Simulation summary

Nb4Pd [Fmmm] / DFT (r2SCAN) / C44 47.2 GPa / C55 55.4 GPa / C66 53.6 GPa
NpBe2Si2 [P4/nmm] / DFT (r2SCAN) / saturation magnetization 0.65 T / spin polarisation P(EF) 33 %
Li2EuGeS4 [I-42m] / r²SCAN+D4 / local spin moment on Eu 6.87 μB
Mg2ZnTe3 [Cc], Ho_{Zn}, in the growth that favours it most / r²SCAN+rVV10 with HSE06 band edges / defect formation energy of the +1 charge state for EF at the valence band edge -0.17 eV / defect formation energy of the -1 charge state for EF at the valence band edge 4.47 eV / defect formation energy of the -2 charge state for EF at the valence band edge 7.70 eV / defect formation energy of the -3 charge state for EF at the valence band edge 11.09 eV
Cu2As [P4/nmm] / DFT (r2SCAN) / λ 0.42 / partial λ of the lowest three phonon branches relative to λ_tot 34 % / superconducting Tc 0.31 K / anisotropic Tc 0.32 K / McMillan superconducting critical temperature 0.37 K / superconducting transition temperature from the Allen–Dynes formula 0.37 K
monoclinic hafnium dioxide, (C_{O} + H_{i}) complex / hybrid DFT (HSE06) (remark: C_O–H_i(+7) may not be converged; the host may rearrange around C_O(+6); C_O(+6) may not be converged) / binding energy (energy cost of separating the pair) for C_{O}^6+ + H_{i}^+ → (C_{O}–H_{i})^7+ -1.83 eV
RbTlNiCl6 [P312] / r²SCAN+U+rVV10 / DOS effective mass md* of the conduction band 0.87 m0 / effective density of states in the conduction band at 300 K 2e+19 cm^-3 / E(next same-spin CB) − E(lowest CB) 0.87 eV / energy of the opposite-spin conduction band minimum above the CBM 0.04 eV / mh* 7.8 m0 / hole density-of-states effective mass 7.9 m0
CaMg2NpO6 [R3] / r²SCAN+U / magnetization M 0.10 μB per atom